{"formula": "PrRuO3", "sg": "Pnma, No. 62", "xc": "DFT (r2SCAN)", "remark": "4f moments left out", "total spin moment [μB per formula unit]": 0.00}
{"formula": "VSCl", "sg": "C2/m", "xc": "TM", "total spin moment per formula unit [μB]": 0.57}